Computed values

Within r2SCAN+rVV10, a (010)-oriented surface of C<sub>3</sub>H<sub>9</sub>AsN<sub>6</sub>O<sub>4</sub> (#2) (H termination above N, from the bulk band edges) is found to have a surface ionization energy of 6.09 eV.

Within HSEsol, an ultrathin sheet of ZrSn<sub>2</sub>Se<sub>6</sub> is found to have an ionization energy of 6.76 eV.

The (010) surface of Zn5SSe2Te2 (Cm) (4.1 Å film) was studied in PBEsol, where its surface ionization energy equals 5.64 eV.

Within r²SCAN, the (001) surface of SrV2O6 (Pnma) is found to have a surface ionization energy of 7.15 eV.